r2SCAN+U gives the cesium potassium nickel oxide Cs4KNiO4 (space group P21/c) (temperature: 300) (remark: without scattering by spins) a lattice thermal conductivity in its best direction at 300 K by the Boltzmann equation in r2SCAN+U of 0.54 W/(m K), a mean lattice thermal conductivity with one isotope of each element at 300 K by the Boltzmann equation in r2SCAN+U of 0.42 W/(m K), a lattice thermal conductivity along a at 300 K by the Boltzmann equation in r2SCAN+U of 0.32 W/(m K), a lattice thermal conductivity along b at 300 K by the Boltzmann equation in r2SCAN+U of 0.42 W/(m K) and a lattice thermal conductivity along c at 300 K by the Boltzmann equation in r2SCAN+U of 0.53 W/(m K).
r2SCAN+U predicts that NbV3O20P4 (space group I4) (temperature: 300) has a lattice thermal conductivity in its best direction at 300 K by the Boltzmann equation in r2SCAN+U of 8.70 W/(m K), a mean lattice thermal conductivity with one isotope of each element at 300 K by the Boltzmann equation in r2SCAN+U of 6.66 W/(m K), a share of the heat-carrying phonons' scattering that is by four-phonon collisions at 300 K by the Boltzmann equation in r2SCAN+U of 10.3 %, a free path beyond which half of the heat is carried at 300 K by the Boltzmann equation in r2SCAN+U of 48.7 nm, a lattice thermal conductivity along a at 300 K by the Boltzmann equation in r2SCAN+U of 8.70 W/(m K) and a lattice thermal conductivity along b at 300 K by the Boltzmann equation in r2SCAN+U of 8.70 W/(m K).